We ran LAK on O4TaY (Cmmm) and found that its unit cell volume (Z = 2) is 162.5 Å³ and its volume per atom is 13.54 Å³.